{"compound": "Al2Zn3S6", "space_group": "R3", "method": "r2SCAN with the gap of HSE06, with independent particles", "largest principal refractive index at 1550 nm": 2.24}